Ba3Ga3TaSi2O14 (space group P321) / r2SCAN meta-GGA / maximum polar LO phonon wavenumber: 1028 cm-1
CaAg₂SiSe₄ (space group #23) / r2SCAN and r2SCAN+rVV10 / maximum polar LO phonon wavenumber: 425 cm-1
silver indium titanium selenide Ag₃InTiSe₄ (space group #215) / r2SCAN and r2SCAN+rVV10 / maximum polar LO phonon wavenumber: 313 cm-1
Mg₂GaPN₄ (space group #31) / r2SCAN meta-GGA / maximum polar LO phonon wavenumber: 1021 cm-1
Y₂MnO₂Se₂ (space group #115) / r2SCAN and HSE06 / maximum polar LO phonon wavenumber: 592 cm-1
Ta-Mn-Ru-Sn compound TaMnRuSn (space group #216) / r2SCAN meta-GGA / maximum polar LO phonon wavenumber: 298 cm-1
KInW2O8 (space group P-3m1) / r2SCAN meta-GGA / maximum polar LO phonon wavenumber: 1009 cm-1
Fe2MoO4 (space group C2/m) / r2SCAN+U and HSE06 / maximum polar LO phonon wavenumber: 676 cm-1
Ni(H₂PO₄)₂·2H₂O (space group #14) / r2SCAN+U+rVV10 and HSE06 / maximum polar LO phonon wavenumber: 3410 cm-1
Pt3P2S8 (space group P-3m1) / r2SCAN and r2SCAN+rVV10 / maximum polar LO phonon wavenumber: 758 cm-1
barium aluminum telluride BaAl₂Te₄ (space group #97) / r2SCAN and r2SCAN+rVV10 / maximum polar LO phonon wavenumber: 331 cm-1
Ba₃AlHO₄ (space group #62) / r2SCAN meta-GGA / maximum polar LO phonon wavenumber: 837 cm-1